First-principles data

Formula & Symmetry & Case & Method & Remark & Result & experimental value \\
\hline
Ti$_2$P$_3$ & P6$_3$/mmc & without spin polarization & r2SCAN meta-GGA & - & ρ 4.08 g/cc; atomization energy per atom 4.66 eV/atom; electronic density of states at the Fermi level N(E$_F$) 0.674 per eV per atom & - \\
Sc$_2$Zr$_3$ZnSb$_3$ & P6$_3$/mcm & - & r2SCAN+rVV10 & - & ρ 7.04 g/cc; formation energy with respect to competing phases 34 meV/atom; atomization energy per atom 4.89 eV/atom; electronic density of states at the Fermi level N(E$_F$) 0.46 per eV per atom & - \\
ScZr$_5$N$_4$ & C2/m & - & r2SCAN meta-GGA & - & ρ 6.38 g/cc; formation energy with respect to competing phases 66 meV/atom; atomization energy per atom 6.77 eV/atom; electronic density of states at the Fermi level N(E$_F$) 0.39 per eV per atom & - \\
Zr$_4$O$_5$N$_2$ & Fmm2 & - & r2SCAN meta-GGA & - & ρ 5.88 g/cc; formation energy with respect to competing phases 47 meV/atom; atomization energy per atom 7.32 eV/atom & - \\
C10H8CdN2O4S & P-421m & - & r2SCAN+rVV10 & - & ρ 2.18 g/cc & - \\
SrCaHgP$_2$ & Cmc2$_1$ & - & r2SCAN meta-GGA & - & ρ 5.213 g/cc; mean nearest-neighbour (NN) spacing 2.756 Å; a 4.261 Å; cell parameter along the b axis 16.84 Å; unit-cell edge length c 6.928 Å; average distance from the Hg site to its 4 nearest neighbors 2.675 Å & - \\
DyGa6 & P4/nbm & - & r2SCAN meta-GGA & - & ρ 7.35 g/cc & - \\
TaNbPdSe$_6$ & Cm & - & r2SCAN+rVV10 & - & ρ 7.082 g/cc; mean nearest-neighbour (NN) spacing 2.527 Å; a 12.62 Å; cell parameter along the b axis 3.382 Å; unit-cell edge length c 10.49 Å; conventional unit-cell parameter β 116.5 ° & - \\
La3AlS6 & Cmc21 & - & r2SCAN+rVV10 & - & ρ 4.08 g/cc; formation energy with respect to competing phases 18 meV/atom; atomization energy per atom 5.72 eV/atom & - \\
PdSbAs & P213 & - & r2SCAN+rVV10 & - & ρ 8.23 g/cc; atomization energy per atom 3.78 eV/atom; electronic density of states at the Fermi level N(E$_F$) 0.24 per eV per atom & - \\
TlEr$_3$Te$_2$ & Immm & - & r2SCAN+rVV10 & - & ρ 9.44 g/cc; formation energy with respect to competing phases -7 meV/atom; electronic density of states at the Fermi level N(E$_F$) 0.22 per eV per atom & - \\
Cs4CdIn2Cl12 & R-3m & - & r2SCAN meta-GGA & - & ρ 3.765 g/cc; mean nearest-neighbour (NN) spacing 2.766 Å; a 7.376 Å; unit-cell edge length c 36.48 Å; average distance from the In site to its 6 nearest neighbors 2.552 Å & - \\
tetragonal Nb$_3$Si & - & - & r2SCAN meta-GGA & - & ρ 7.49 g/cc; formation energy with respect to competing phases 11 meV/atom; atomization energy per atom 6.47 eV/atom; electronic density of states at the Fermi level N(E$_F$) 0.60 per eV per atom & density 7.53 g/cm³ (Ti3P type) \\
simple cubic elemental tin & - & - & r2SCAN meta-GGA & - & ρ 6.885 g/cc; mean nearest-neighbour (NN) spacing 3.059 Å; a 3.059 Å; average distance from the Sn site to its 6 nearest neighbors 3.059 Å & Sn (body-centred tetragonal, I41/amd): density 7.28 g/cm³ \\
Cs$_4$RbKBi$_2$ & P-6 & - & HSE06 hybrid DFT & - & ρ 4.057 g/cc; mean nearest-neighbour (NN) spacing 3.873 Å; a 11.17 Å; unit-cell edge length c 12.20 Å & - \\
amorphous Hf70Al30 oxynitride with 32% N & - & - & r2SCAN+rVV10 & a learned potential made the glass & mass density 8.34 g/cc & - \\
amorphous 31.1In$_2$O$_3$–51.9ZnO–17Ga$_2$O$_3$ (mol%) & - & - & r2SCAN+rVV10 & a learned potential made the glass & mass density 6.183 g/cc; Young's modulus of elasticity 102.371 GPa; average cation coordination number 4.872; bond length (mean) 2.051 Å; E$_{form}$ -1.755 eV/atom & - \\
W2O3 & R-3c & - & r2SCAN+U & - & ρ 11.84 g/cc & - \\
Ga$_3$BN$_4$ & Cm & - & r2SCAN+rVV10 & - & ρ 5.80 g/cc; formation energy with respect to competing phases 259 meV/atom; atomization energy per atom 4.95 eV/atom & - \\
In$_6$Sn$_8$S$_{19}$ & P1 & - & r2SCAN meta-GGA & - & ρ 4.89 g/cc & - \\
Fe$_{71}$B$_{21}$Ta$_8$ amorphous alloy & - & - & r2SCAN meta-GGA & a learned potential made the glass & mass density 8.534 g/cc; E$_{form}$ 0.009 eV/atom & - \\
ordered ScSi$_{0.25}$Ge$_{0.75}$ & P-1 & ordered, space group P-1, 50% unlike pairs & r2SCAN meta-GGA & - & ρ 4.689 g/cc; mean nearest-neighbour (NN) spacing 2.655 Å; a 6.575 Å; cell parameter along the b axis 6.577 Å; unit-cell edge length c 8.027 Å & - \\
cobalt monoboride (CoB) & F-43m & - & r2SCAN+rVV10 & - & ρ 5.67 g/cc; formation energy with respect to competing phases 948 meV/atom; atomization energy per atom 5.00 eV/atom & CoB (orthorhombic, Pnma): density 7.25 g/cm³ \\
rhenium(VI) oxide (ReO$_3$) & P4/mmm & - & r2SCAN meta-GGA & - & ρ 7.397 g/cc; mean nearest-neighbour (NN) spacing 1.873 Å; a 3.745 Å; unit-cell edge length c 3.748 Å; shortest interatomic distance involving Re 1.873 Å & ReO3 (D0_9, Pm-3m): density 7.38 g/cm³ \\
Ru$_3$Rh & R-3m & - & r2SCAN meta-GGA & - & ρ 12.43 g/cc; formation energy with respect to competing phases 5 meV/atom; atomization energy per atom 6.07 eV/atom; electronic density of states at the Fermi level N(E$_F$) 0.88 per eV per atom & - \\
Cu$_3$AsSe$_3$S & Cm & - & r2SCAN meta-GGA & - & ρ 5.41 g/cc; formation energy with respect to competing phases 13 meV/atom; atomization energy per atom 3.35 eV/atom; electronic density of states at the Fermi level N(E$_F$) 0.20 per eV per atom & - \\
HfIr3 & P63/mmc & - & r2SCAN meta-GGA & - & ρ 20.47 g/cc; formation energy with respect to competing phases 41 meV/atom; atomization energy per atom 7.75 eV/atom; electronic density of states at the Fermi level N(E$_F$) 0.67 per eV per atom & - \\
Fe$_{73}$B$_{22}$Mo$_5$ amorphous alloy & - & - & r2SCAN meta-GGA & a learned potential made the glass & mass density 7.47 g/cc & - \\
ScWN$_3$ & R3c & - & r2SCAN meta-GGA & - & ρ 7.78 g/cc; atomization energy per atom 6.38 eV/atom & - \\
amorphous 61.3Al$_2$O$_3$–38.7HfO$_2$ (mol%) & - & - & r2SCAN+rVV10 & a learned potential made the glass & mass density 5.03 g/cc & - \\
Ta$_6$IrPd & I4/mmm & - & r2SCAN meta-GGA & - & ρ 16.81 g/cc; mean nearest-neighbour (NN) spacing 2.805 Å; a 4.632 Å; unit-cell edge length c 12.74 Å; average distance from the Ta site to its 14 nearest neighbors 2.999 Å & - \\
FeAlGa & Fdd2 & - & r2SCAN meta-GGA & - & ρ 6.717 g/cc; mean nearest-neighbour (NN) spacing 2.481 Å; a 4.572 Å; cell parameter along the b axis 8.482 Å; unit-cell edge length c 7.779 Å; average distance d$_{avg}$ from Al to the 10 nearest atoms 2.570 Å & - \\